Calculations on ScAgO2 (space group P63/mmc) with revTPSS yield a conduction-band effective mass of 0.56 m_e.